Computed values

orthorhombic NbAg₃Te₂S₂ in Cmm2, No. 35; r²SCAN+rVV10; formation enthalpy: -0.39 eV/atom
trigonal RuFe₂Ba₃O₉ in P3̄m1, No. 164, Ru-99 Mossbauer data; r2SCAN; isomer shift (IS) at the Ru site relative to Ru metal: 0.20 mm/s; signed quadrupole coupling constant (QCC) of Ru: -0.15 mm/s; principal component of the electric field gradient at the ruthenium site: -1.87 ×10²¹ V/m²; asymmetry parameter of the electric field gradient at Ru: 0.00
monoclinic SrCaO₄ in C2, No. 5; r2SCAN; index of refraction (polarization at polar angle 61° from z, azimuth 0° from x): 1.698; refractive index for light polarized along the b axis: 1.741; refractive index for light polarized along the c axis: 1.870
orthorhombic CuLa₂RbS₄ in Cmcm, No. 63; r²SCAN+rVV10; La quadrupolar coupling magnitude: 8.46 MHz; max. NQR freq. (La): 1.81 MHz; principal component of the electric field gradient at the copper site: -1.58 ×10²¹ V/m²; asymmetry parameter of the electric field gradient at Cu: 0.31; Cu quadrupolar coupling magnitude: 8.41 MHz; max. NQR freq. (Cu): 4.27 MHz